Computed values

Compound; Space group; Case; Method; Calculated direct band gap [eV]
(11-20) beta-strontium cyanamide surface; -; 5.9 Å film; N12-SX; 3.269
CdPbF6; R-3, no. 148; -; PBEsol; 1.714